{"compound": "InCu2Y2", "space_group": "#127", "method": "r2SCAN", "ΔSC [meV]": 0.22, "relative variation of the superconducting energy gap Δ [%]": 37, "London penetration depth λL [nm]": 62, "coherence length [nm]": 240, "γ (with electron-phonon mass enhancement) [mJ/(K² mol of formula units)]": 16, "sum of the spin-up and spin-down DOS at the Fermi energy [per eV per atom]": 0.85}
{"compound": "filled skutterudite Ru4YP12", "method": "r2SCAN", "ΔSC [meV]": 0.77, "relative variation of the superconducting energy gap Δ [%]": 12, "London penetration depth λL [nm]": 160, "coherence length [nm]": 36, "γ (with electron-phonon mass enhancement) [mJ/(K² mol of formula units)]": 21, "sum of the spin-up and spin-down DOS at the Fermi energy [per eV per atom]": 0.32}